{"compound": "lutetium niobium nitride (LuNbN₂)", "space_group": "P6₃/mmc", "method": "rev-vdW-DF2", "calculated electronic band gap [eV]": 0.00}
{"compound": "huntite-type SmAl₃(BO₃)₄", "method": "DD-RSH-CAM", "remark": "4f levels left out", "calculated electronic band gap [eV]": 9.41}
{"compound": "InAl₂Bi₃ intermetallic", "space_group": "Imm2", "method": "HSE06 hybrid DFT", "calculated electronic band gap [eV]": 0.00}
{"compound": "GaGeO₃", "space_group": "P3̄1m", "system": "start: r²SCAN", "method": "GW (G0W0@r2SCAN)", "calculated electronic band gap [eV]": 4.67}
{"compound": "barium magnesium neptunium oxide (Ba₃MgNp₂O₉)", "space_group": "P3̄m1", "method": "HSE06 hybrid DFT", "calculated electronic band gap [eV]": 2.61}
{"compound": "IrP₂ (iridium diphosphide)", "space_group": "Pbca", "method": "HSE06 hybrid DFT", "calculated electronic band gap [eV]": 1.57, "experimental value": "IrP2 (P21/c): optical gap 1.1 eV (300 K, direct)"}
{"compound": "iron gold indium oxide (FeAu₂InO₆)", "space_group": "C2/c", "method": "r2SCAN+U", "calculated electronic band gap [eV]": 1.19}
{"compound": "rhodium iridium oxide (Rh₂IrO₆)", "space_group": "Pnnm", "method": "HSE06 hybrid DFT", "calculated electronic band gap [eV]": 0.00}
{"compound": "lead zinc mercury sulfide (PbZn₂HgS₄)", "space_group": "I4̄2m", "method": "r2SCAN0", "calculated electronic band gap [eV]": 3.05}
{"compound": "silver mercury protactinium bromide (AgHgPaBr₆)", "space_group": "P3̄1c", "method": "r2SCAN+rVV10", "calculated electronic band gap [eV]": 1.08}
{"compound": "triclinic CaGe₂O₅", "method": "GW (G0W0@r2SCAN)", "calculated electronic band gap [eV]": 5.47}
{"compound": "CaMg₂Bi₂ intermetallic", "space_group": "P3̄m1", "method": "G0W0 with spin-orbit coupling", "calculated electronic band gap [eV]": 0.96}
{"compound": "strontium palladium neptunium selenide (SrPdNpSe₃)", "space_group": "P2₁/m", "method": "HSE06 hybrid DFT", "calculated electronic band gap [eV]": 0.00}
{"compound": "Fe5CoPd2Ni2", "space_group": "P4/mmm", "method": "r2SCAN meta-GGA", "calculated electronic band gap [eV]": 0.00}
{"compound": "cesium sodium antimonide (Cs₂NaSb)", "space_group": "P6₃/mmc", "method": "r2SCAN+rVV10", "calculated electronic band gap [eV]": 0.84}
{"compound": "lutetium uranium oxide (Lu₂UO₆)", "space_group": "C2/c", "method": "HSE06 hybrid DFT", "calculated electronic band gap [eV]": 2.58}